At the PBEsol level, trigonal Al3Cu2Pt (No. 164) shows a volume of the conventional unit cell of 80.08 Å³ and a number of atoms in the cell of 6.
According to r2SCAN+rVV10, orthorhombic Pd2HfMg (No. 65) has a volume of the conventional unit cell (8 atoms) of 137.5 Å³.
At the WC level, monoclinic GaIn5PSb4As (No. 8) shows a volume of the conventional unit cell (Z = 2) of 751.1 Å³.
According to revPBE, graphite (C) (No. 194) (remark: it relaxed far from the starting structure) has a volume of the conventional unit cell of 58.92 Å³ and a number of atoms in the cell of 4.
According to PET-OMat-S (machine-learned potential), trigonal PdRb2C2 (No. 164) has a volume of the conventional unit cell (Z = 1) of 136.8 Å³.
At the PBEsol level, tetragonal LaSrN (No. 129) shows a volume of the conventional unit cell of 174.2 Å³ and a number of formula units Z of 2.
At the MACE-MPA-0 (machine-learned potential) level, Ba2LiScO4 (P4/mmm) shows a volume of the conventional unit cell of 141.1 Å³ and a number of formula units Z of 1.
At the r2SCAN+rVV10 level, triclinic C16H14MnN3O4 (No. 2) shows a volume of the conventional unit cell (76 atoms) of 747.1 Å³.
According to r2SCAN, orthorhombic RuCr2B12 (No. 58) has a volume of the conventional unit cell (30 atoms) of 228.9 Å³ and a volume per atom of 7.630 Å³.
According to r2SCAN+rVV10, Ba2SbBr (Fd-3m) has a volume of the conventional unit cell (64 atoms) of 2687 Å³.
According to r2SCAN, orthorhombic AlMo2Nb (No. 65) has a volume of the conventional unit cell (120 atoms) of 1912 Å³.
According to PET-MAD-S 1.6 (machine-learned potential), Hf2TaNbC4 (P2/m) has a volume of the conventional unit cell of 93.76 Å³, a number of atoms in the cell of 8 and a volume per atom of 11.72 Å³.
At the PBEsol level, monoclinic Ti4CN3 (No. 13) shows a volume of the conventional unit cell of 151.0 Å³ and a number of formula units Z of 2.
According to MACE-MPA-0 (machine-learned potential), orthorhombic SiO2 (No. 20) has a volume of the conventional unit cell (24 atoms) of 379.3 Å³.
At the r2SCAN+D3(BJ)-ATM level, Ta3MoSnP3 (Amm2) shows a volume of the conventional unit cell (Z = 2) of 266.6 Å³.
According to BEEF-vdW, tetragonal Al2Pd4La (No. 139) has a volume of the conventional unit cell (Z = 2) of 252.0 Å³.